DFT results

Formula; Symmetry; Theory; Result
Ti2MoPt; Fm-3m, no. 225; SevenNet-l3i5 (machine-learned potential); "volume of the conventional unit cell 248.8 Å³; number of atoms in the cell 16"
RbMgAsBrCl5; P1, no. 1; HSE06; "volume of the conventional unit cell 280.2 Å³; number of formula units Z 1"
strontiofluorite (SrF2); -; r2SCAN; unit-cell volume (Z = 4) 194.1 Å³
Sc6GeS3; C2/m, no. 12; r2SCAN; unit-cell volume (Z = 2) 413.2 Å³
MgTiAu2Si2; P-6m2, no. 187; r2SCAN; "cell volume V (6 atoms) 100.4 Å³; volume per atom 16.74 Å³"
RhIrAs6; C2/m, no. 12; r2SCAN; "unit cell volume 616.0 Å³; number of atoms in the cell 32"
W3Mn3B4; Amm2, no. 38; PBEsol; conventional cell volume (Z = 2) 199.7 Å³
GeSi3; Cmcm, no. 63; GFN1-xTB (tight binding); unit cell volume (16 atoms) 361.2 Å³
V8GaC4; C2/m; r2SCAN; "unit-cell volume 289.4 Å³; number of atoms in the cell 26"
Sr3InNb8O16; P21/m; r2SCAN; "volume of the conventional unit cell 782.9 Å³; number of atoms in the cell 56"
SrIn2Se4; Fddd, no. 70; r2SCAN+rVV10; "cell volume V 6525 Å³; number of formula units Z 32"
AlSBr; P213; r2SCAN; conventional cell volume (48 atoms) 1343 Å³